compound  symmetry  system  method  CBM effective mass [m0]  experimental value
magnesite (magnesium carbonate)  R$\bar{3}$c, #167  -  r2SCAN meta-GGA  1.30  -
Ca$_{5}$Si$_{2}$As$_{6}$  Pbam, #55  -  r2SCAN meta-GGA  0.18  -
Tl$_{2}$HgThBr$_{6}$  R3, #146  -  r2SCAN+rVV10  7.30  -
Al$_{7}$P$_{3}$As$_{2}$Sb$_{2}$  R3m, #160  -  r2SCAN meta-GGA  0.34  -
C18H8S4  P21/c  -  r2SCAN+D3(BJ)  2.06  -
BaDyFe$_{4}$O$_{7}$  P1, #1  -  r2SCAN+U  7.70  -
Ag2ZnSiS4  Pc  -  r2SCAN meta-GGA  0.24  -
fcc argon  Fm$\bar{3}$m, #225  at 4.5 GPa  vdW-DF3-opt1  0.46  Ar (solid, Fm-3m) at ambient pressure: electron mass 0.5 m_e (from Wannier series of Xe impurity, impurity exciton spectra)